formula, space group, theory, remark, result
CoCaNa2Cl6, R3, r2SCAN+U, -, unit cell volume (hexagonal axes) 714.6 Å³; number of atoms in the cell 30
AlCu2Tb, Fm-3m, PBEsol, -, unit cell volume 259.7 Å³; number of formula units Z 4
KAlGeSe3, P21/m, r2SCAN+rVV10, -, unit cell volume 302.8 Å³; number of formula units Z 2
Sn2TeSe6, P-31m, BEEF-vdW, -, unit cell volume (9 atoms) 273.1 Å³
Cd5S4Te, R3m, PBE, -, unit cell volume (hexagonal axes) 852.0 Å³; number of formula units Z 3
NaBC, P6_3/mmc, HSE06, -, unit cell volume (6 atoms) 56.81 Å³
InLiSeTe, P3m1, MACE-MPA-0 (machine-learned potential), -, unit cell volume (Z = 1) 98.76 Å³
Ge5STe4, C2/m, r²SCAN, -, unit cell volume 503.4 Å³; number of formula units Z 2; volume per atom 25.17 Å³
Mn2CaSrO6, Cmmm, r2SCAN+U, -, unit cell volume 213.2 Å³; number of atoms in the cell 20; volume per atom 10.66 Å³
Pa2BaK2O7, I4/mmm, r²SCAN, -, unit cell volume 435.6 Å³; number of atoms in the cell 24
NiCoV6, Pm-3, PBE, -, unit cell volume 100.9 Å³; number of formula units Z 1
RuBN2, P-6m2, rVV10, -, unit cell volume 48.97 Å³; number of atoms in the cell 4
Ta2PbBa3O9, P-3m1, MACE-MPA-0 (machine-learned potential), -, unit cell volume 247.1 Å³; number of atoms in the cell 15
beta-InSe, -, rev-vdW-DF2, -, unit cell volume 240.6 Å³; number of atoms in the cell 8
Ti2Na2Sb2O, I4/mmm, r2SCAN+rVV10, -, unit cell volume 282.9 Å³; number of formula units Z 2
AlNi4Rh2Ge5, I4/mmm, PBEsol, -, unit cell volume (24 atoms) 307.6 Å³; volume per atom 12.82 Å³
CaLaO4B, Pmm2, r²SCAN, -, unit cell volume 99.75 Å³; number of atoms in the cell 7; volume per atom 14.25 Å³
Na2Cs4PAs, P-6m2, HSE06, doubtful: it relaxed to a cell whose proportions differ from the given one's by over 8%, unit cell volume 340.1 Å³; number of formula units Z 1
Ga2AsSb, R3m, LDA, -, unit cell volume (hexagonal axes) 600.1 Å³; number of atoms in the cell 24
Ba2AgPS, P63/mmc, BEEF-vdW, -, unit cell volume (Z = 2) 296.4 Å³; volume per atom 29.64 Å³
Cd2SO6H2, C2/c, r²SCAN, -, unit cell volume (44 atoms) 521.0 Å³
Zn3Pt, Pmmn, r²SCAN, -, unit cell volume (8 atoms) 112.2 Å³
AlZnTi4Hf2, I4/mmm, r²SCAN, -, unit cell volume (16 atoms) 280.3 Å³
Co9Ti3Si16B2O50, P1, r2SCAN+U+rVV10, -, unit cell volume (80 atoms) 1299 Å³